{"compound": "V5Ir", "space_group": "Cmmm", "method": "HSE03+SOC", "cell volume V [Å³]": 156.3, "number of atoms in the cell": 12}
{"compound": "rock-salt AgF", "method": "optB88-vdW", "conventional cell volume (8 atoms) [Å³]": 124.3}
{"compound": "Ba5Ti4TaO15", "space_group": "Cmmm", "method": "r²SCAN+U", "unit-cell volume [Å³]": 654.0, "number of formula units Z": 2, "volume per atom [Å³]": 13.08}
{"compound": "ZrTiN2", "space_group": "#187", "method": "PET-OMAD-S (machine-learned potential)", "unit cell volume [Å³]": 42.08, "number of formula units Z": 1}
{"compound": "TaAgAl2", "space_group": "#123", "method": "DFT-PBEsol", "conventional cell volume [Å³]": 64.57, "number of atoms in the cell": 4}
{"compound": "Zn2STe", "space_group": "#122", "method": "DFT-PBEsol", "cell volume V [Å³]": 370.3, "number of formula units Z": 4}
{"compound": "Ba3SiS5", "space_group": "#62", "method": "DFT-r2SCAN", "conventional cell volume (36 atoms) [Å³]": 986.4}
{"compound": "CuGa3As2Te2", "space_group": "#115", "method": "r²SCAN+rVV10", "unit-cell volume [Å³]": 197.0, "number of atoms in the cell": 8}
{"compound": "HfTaVSi6", "space_group": "#3", "method": "PET-OMAD-S (machine-learned potential)", "cell volume V [Å³]": 128.0, "number of formula units Z": 1}
{"compound": "CdSn4S2Se3", "space_group": "#160", "method": "r²SCAN50", "volume of the conventional unit cell (hexagonal axes) [Å³]": 1055, "number of atoms in the cell": 30, "volume per atom [Å³]": 35.18}
{"compound": "Mn6Si3Ge", "space_group": "#160", "method": "DFT-r2SCAN", "conventional cell volume (hexagonal axes) [Å³]": 423.5, "number of formula units Z": 3}
{"compound": "Rb8IrSi45", "space_group": "#115", "method": "DFT-r2SCAN", "cell volume V (Z = 1) [Å³]": 1119}
{"compound": "GaP", "space_group": "#194", "method": "DFT-r2SCAN", "unit cell volume [Å³]": 67.64, "number of formula units Z": 2}
{"compound": "eta-Cu2In", "method": "PET-OMat-S (machine-learned potential)", "volume of the conventional unit cell (6 atoms) [Å³]": 92.27, "volume per atom [Å³]": 15.38}
{"compound": "BaLa2ZrO6", "space_group": "R3", "method": "DFT-PBEsol", "unit cell volume (hexagonal axes, 30 atoms) [Å³]": 497.9}
{"compound": "Hf3Nb2Cr3N8", "space_group": "#6", "method": "MACE-MPA-0 (machine-learned potential)", "cell volume V (16 atoms) [Å³]": 165.7}
{"compound": "Ta2VMnFe2Sb3", "space_group": "#156", "method": "DFT-r2SCAN", "unit cell volume (Z = 1) [Å³]": 157.6}
{"compound": "Li4BaZn4", "space_group": "#164", "method": "DFT-r2SCAN", "unit cell volume (9 atoms) [Å³]": 183.3}
{"compound": "LaScOSe2", "space_group": "P4/nmm", "method": "DFT-r2SCAN", "unit-cell volume [Å³]": 223.9, "number of formula units Z": 2, "volume per atom [Å³]": 22.39}
{"compound": "Nb3CN2", "space_group": "Amm2", "method": "HISS", "cell volume (Z = 2) [Å³]": 137.0}
{"compound": "CsNaTe", "space_group": "#129", "method": "DFT-r2SCAN", "conventional cell volume (6 atoms) [Å³]": 243.9}
{"compound": "Sn2GeSeTe2", "space_group": "#156", "method": "PET-OMat-S (machine-learned potential)", "volume of the unit cell (Z = 1) [Å³]": 180.2}
{"compound": "HfVMo2N2", "space_group": "Amm2", "method": "DFT-PBEsol", "volume of the unit cell (Z = 2) [Å³]": 148.3}
{"compound": "HfPtS2Se2", "space_group": "#12", "method": "DFT (LDA)", "cell volume V [Å³]": 249.2, "number of formula units Z": 2, "volume per atom [Å³]": 20.77}